Computed values

When Ag2PdY3 in P4/mmm is calculated with DFT (r2SCAN), the unit cell volume is 138.0 Å³ and the number of atoms in the cell is 6.

When Ba2Li2S4SeZr in C2/m is calculated with DFT (r2SCAN), the volume of the conventional unit cell (Z = 2) is 489.7 Å³.

We ran DFT (LDA) on Rh5Pt in Cmmm and found that its conventional cell volume is 162.5 Å³ and its number of formula units Z is 2.

We ran hybrid DFT (HSE06) on Al2BGaInSb5 in Cm and found that its unit-cell volume is 553.1 Å³, its number of formula units Z is 2 and its volume per atom is 27.66 Å³.

When CdSb4Sn2Zn in I-4 is calculated with DFT-PBEsol, the unit cell volume is 521.5 Å³ and the number of formula units Z is 2.

When Cs3F5Zn in I4/mcm is calculated with DFT (r2SCAN), the volume of the unit cell (Z = 4) is 800.6 Å³.

When delafossite AgLuO2 is calculated with r²SCANh, the unit-cell volume (hexagonal axes) is 187.1 Å³, the number of formula units Z is 3 and the volume per atom is 15.59 Å³.

When As7Cs4Ni3Ta2Zn2 in P-4m2 is calculated with r²SCAN+rVV10, the cell volume (Z = 2) is 888.5 Å³.

When TlVO3 in Pbcm is calculated with DFT (r2SCAN), the conventional cell volume (20 atoms) is 333.2 Å³.

When IrCu2Al3 in Fmm2 is calculated with SevenNet-l3i5 (machine-learned potential) (remark: doubtful: it relaxed to a cell whose proportions differ from the given one's by over 8%), the volume of the conventional unit cell is 341.0 Å³ and the number of formula units Z is 4.

When iron(II) chromate in I-4m2 is calculated with r²SCAN+U, the cell volume V is 279.1 Å³ and the number of formula units Z is 2.

When CsHS2V2 in Cmcm is calculated with r²SCAN+rVV10, the unit-cell volume is 627.1 Å³ and the number of formula units Z is 4.